Within r2SCAN+U, CoNi2Li3O6 [No. 12] is found to have an energy above the convex hull of 14 meV/atom and a density of 4.90 g/cm3.
CV2 [No. 164] (ε_[0001] = +3%, uniaxial) was studied in LDA, where its wavenumber of the lowest-lying optical phonon at the Brillouin zone centre (negative if imaginary) equals 224.7 cm^-1.
Within r2SCAN, PdFeHf2 [No. 123] is found to have a Hf 5d orbital occupancy per atom of 3.0, an occupied Hf 5d band centre relative to EF of -2.53 eV, a Fe 3d orbital occupancy per atom of 6.9, an occupied Fe 3d band centre relative to EF of -1.87 eV, a Pd 4d orbital occupancy per atom of 9.2 and an occupied Pd 4d band centre relative to EF of -4.03 eV.
Within r2SCAN+rVV10 with HSE06 band edges, a TiAl3 (001) (I4/mmm) contact on BaB2Se6 (001) (Cmce) (remark: this method failed a lab check: a barrier's change between two metals on one substrate) is found to have an n-type Schottky barrier height of 1.03 eV and a p-type Schottky barrier height of 1.56 eV.